When Ba3SrRh2H10 (space group Pmm2, #25) is calculated with PBEsol, the mixing energy relative to Sr2RhH5 and Ba2RhH5 in the I4mm structure is 6.537 meV atom⁻¹.